Q: What does r2SCAN give for Gd(SeO3)Cl (Pnma)?
A: The V_zz at the Gd nucleus is -10.8 ×10²¹ V/m², the Gd quadrupolar asymmetry parameter η_Q is 0.50, the Gd quadrupolar coupling constant C_Q (absolute value) is 332 MHz, the highest nuclear quadrupole resonance frequency of gadolinium is 173 MHz, the V_zz at the Se nucleus is -35.9 ×10²¹ V/m² and the Se quadrupolar asymmetry parameter η_Q is 0.16.

Q: What does rVV10 give for SnCl3 (C2/m)?
A: The softest optical mode frequency at q = 0 (negative if unstable) is 30.27 cm^-1.

Q: What does r2SCAN give for alpha-YC2?
A: The pressure dependence ∂ν_i/∂P of the highest-frequency vibration is 2.8 cm-1/GPa, the Grüneisen constant of the highest-frequency vibration is 0.19, the lowest mode Grüneisen parameter γ_i, excluding modes below 50 cm-1 is 0.19 and the K_0 is 114 GPa.

Task: estimate the r2SCAN result for Sc12Co5Al (Immm, no. 71).
Answer: maximum atomic magnetic moment μ_max 1.20 Bohr magnetons, magnetization 0.00 T and unsigned degree of spin polarisation at E_F 0.00 %

Task: estimate the r2SCAN result for ScCu2Au (Pmmn).
Answer: elastic stiffness constant C44 54.6 GPa, elastic stiffness constant C55 8.5 GPa and elastic stiffness constant C66 36.0 GPa

Task: estimate the r2SCAN+rVV10 result for CuZn(110) on Y2O3(110) (bixbyite structure) (remark: this method failed a lab check: a work of adhesion's change between two substrates).
Answer: reversible work per unit area to separate the interface into two free surfaces 1.07 J/m2, W_ad (capped at 2γ_metal) 1.07 J/m2 and θ_c 110 °

Q: What does r2SCAN+rVV10 give for C14H8ClCuN4 (P2/c)?
A: The V_zz at the Cu nucleus is 5.65 ×10²¹ V/m², the Cu quadrupolar asymmetry parameter η_Q is 0.49, the Cu quadrupolar coupling constant C_Q (absolute value) is 30.1 MHz, the highest nuclear quadrupole resonance frequency of copper is 15.6 MHz, the V_zz at the Cl nucleus is -6.78 ×10²¹ V/m² and the Cl quadrupolar asymmetry parameter η_Q is 0.94.

Task: estimate the TM result for Zr3FeRh2 (P4/mmm, no. 123).
Answer: ΔH_f -0.57 eV per atom

Task: estimate the HSE06 result for K16Mo7O29 (Pm, no. 6).
Answer: calculated band-gap energy 3.02 eV

Task: estimate the r2SCAN result for PdInSn (F-43m, no. 216).
Answer: optical absorption per unit volume of a small spherical particle in water between 400 and 700 nm 11 μm²/μm³ and optical absorption per unit volume of a small spherical particle in water between 700 and 1350 nm 6.2 μm²/μm³

Task: estimate the HSE06 result for NbRhS4 (Pmn2_1, no. 31).
Answer: calculated monolayer band gap 0.94 eV

Q: What does r2SCAN+rVV10 give for Sc2GeTe4 (C2/m, no. 12)?
A: The mass per unit volume is 5.42 g/cm3, the ΔE vs. competing phases is 52 meV/atom and the cohesive energy per atom is 4.21 eV per atom.

Task: estimate the r2SCAN + SOC result for holes in CdIn4Sb4Se (R3m) (remark: The undoped crystal's own electrons and holes change the coefficient by 10 μV/K or more up to 10¹⁸ per cm³ at 300 K, up to 10¹⁹ at 600 K and up to 10²⁰ at 900 K, and the second set's often at heavier doping and lower temperature too. Those values, of which some even have their sign reversed, hang on the gap, and on giving electrons and holes the same relaxation time. r2SCAN can close a real gap. HSE06 gives these bands a gap of 0.09 eV).
Answer: thermopower at 900 K for a doping level of 1e+18 cm⁻³ -52 uV/K, thermopower at 900 K for a doping level of 1e+19 cm⁻³ 29 uV/K and thermopower at 900 K for a doping level of 1e+20 cm⁻³ 131 uV/K

Q: What does r2SCAN give for FeSeS (P21/c)?
A: The shear modulus G is 116 GPa, the E-modulus is 272 GPa, the Poisson's ratio is 0.17, the mass per unit volume is 6.18 g/cm3, the hydrostatic bulk modulus is 138 GPa and the universal elastic anisotropy (A_U) is 0.21.

Task: estimate the r2SCAN+rVV10 result for Ag2MnSiSe4 (Pmn2_1, no. 31) (at T = 300 K).
Answer: lattice heat conductivity 0.49 W m⁻¹ K⁻¹, lattice contribution to thermal conductivity in the isotopically pure limit 0.49 W m⁻¹ K⁻¹, lattice thermal conductivity at a grain size of 100 nm 0.42 W m⁻¹ K⁻¹, thermal diffusivity α (lattice only) 0.31 mm²/s, C_V 1.59 MJ/(m³ K) and anharmonic phonon line width in % of frequency (heat-capacity-weighted average) 6.7

Q: What does r2SCAN give for Li4AlRuO6 (C2, no. 5)?
A: The Al 3p orbital occupancy per atom is 0.6, the Al 3p-band center vs. VBM (occupied states) is -4.40 eV, the Ru 4d orbital occupancy per atom is 5.6, the Ru 4d-band center vs. VBM (occupied states) is -4.17 eV, the O 2p orbital occupancy per atom is 5.1 and the O 2p-band center vs. VBM (occupied states) is -2.86 eV.

Q: What does r2SCAN with HSE06 band edges give for a N substitutional on O (N_O) in LaY7O12 (C2/c, no. 15) (Wyckoff position 8f (0.11, 0.13, 0.76))?
A: The E_ZPL (electron capture, initial charge 0) is 3.15 eV, the relaxation energy E_rel (electron capture, initial charge 0) is 0.99 eV, the mean phonon energy of the q → q − 1 electron-capture transition with q = 0 is 50 meV, the lower bound on the HR factor for electron capture at charge 0 is 19.7 and the emission maximum assuming radiative electron capture by a center of charge 0 is 2.15 eV.

Q: What does r2SCAN+rVV10 give for C21H18Si (P-1)?
A: The energy above hull (E_hull) is 211 meV/atom, the cohesive energy per atom is 5.17 eV per atom and the mass per unit volume is 1.27 g/cm3.

Task: estimate the r2SCAN result for Ti2SnO (P63/mmc).
Answer: incompressibility 142 GPa

Q: What does r2SCAN give for La2W2Si2C (C2/m) (remark: metallic, and in good metals electrons carry most of the heat)?
A: The Pugh's ratio B/G is 1.80, the longitudinal speed of sound is 4.95 km s⁻¹, the transverse acoustic velocity is 2.80 km s⁻¹, the average speed of sound is 3.11 km s⁻¹, the θ_D is 344 K and the κ_min is 0.81 W m⁻¹ K⁻¹.

Q: What does r2SCAN give for Ba3WO6 (P-1)?
A: The m* of holes at 7° from the normal to (100) is 2.1 m_e, the m_h* (12° from c*) is 9.6 m_e and the hole effective mass at 13° from the b axis is 12 m_e.

Q: What does r2SCAN+U give for Fe3O2F4 (C2/m)?
A: The avg. Bader vol. (Fe) is 8.3 Å^3, the avg. Bader vol. (O) is 13.5 Å^3 and the avg. Bader vol. (F) is 12.6 Å^3.

Q: What does HSE06 give for the orthorhombic La2TiO5(210) surface (terminated by O over 2 O, from the bulk band edges)?
A: The surface ionization energy is 6.68 eV.

Task: estimate the r2SCAN result for Y2PdAu (P4/mmm, no. 123).
Answer: g(E_F) 0.65 per eV per atom

Q: What does r2SCAN+rVV10 give for ordered Sr0.8Ca0.2Te (I4/mmm, no. 139) (at T = 300 K)?
A: The frequency below which phonons contribute 50% of κ_L is 55 cm^-1 and the frequency below which phonons contribute 90% of κ_L is 94 cm^-1.

Q: What does r2SCAN+rVV10 give for C7H5MgNO5 (P2_1/c, no. 14)?
A: The energy above hull (E_hull) is 166 meV/atom, the cohesive energy per atom is 5.36 eV per atom and the mass per unit volume is 1.89 g/cm3.

Q: What does r2SCAN+U+rVV10 give for NaMn2Cl5 (Cmcm, no. 63)?
A: The energy above hull (E_hull) is 143 meV/atom and the mass per unit volume is 2.28 g/cm3.

Q: What does HSE06 give for CsHgGaSe3 (C2/c, no. 15)?
A: The calculated min. direct gap is 1.95 eV.

Task: estimate the HSE06 result for CuIrO2 (R-3m) (temperature: 300).
Answer: maximum directional lattice thermal conductivity κ_lat at T = 300 K (BTE with HSE06 force constants) 118.92 W m⁻¹ K⁻¹, directionally averaged lattice thermal conductivity κ_L of the isotopically pure crystal at 300 K from the HSE06 phonon BTE 109.98 W m⁻¹ K⁻¹, 4ph share of the total scattering rate of heat-carrying phonons at 300 K (HSE06 phonon BTE) 11.4 %, phonon MFP at 50% of cumulative κ_L at 300 K from the HSE06 Boltzmann transport equation 196.3 nm, lattice contribution to the a-axis thermal conductivity at 300 K (HSE06 + BTE) 118.92 W m⁻¹ K⁻¹ and bb component of the lattice thermal conductivity tensor at 300 K (BTE with HSE06 force constants) 118.92 W m⁻¹ K⁻¹

Task: estimate the LAK result for ScPdSi (P6_3/mmc, no. 194) (cell parameters taken from LaPdSi).
Answer: electronic DOS in a window of about ±0.2 eV centered on the Fermi energy 0.784 states/eV per atom

Task: estimate the r2SCAN+rVV10 result for C19H12N2O2S (P-1, no. 2).
Answer: C 2p orbital occupancy per atom 2.8, C 2p-band center vs. VBM (occupied states) -4.99 eV, H 1s orbital occupancy per atom 0.7, H 1s-band center vs. VBM (occupied states) -6.04 eV, O 2p orbital occupancy per atom 4.4 and O 2p-band center vs. VBM (occupied states) -4.08 eV

Task: estimate the HSE06 result for the ZnSO4(110) surface (Cmcm, no. 63) (terminated by O over S and 2 O, from the bulk band edges).
Answer: surface ionization energy 11.19 eV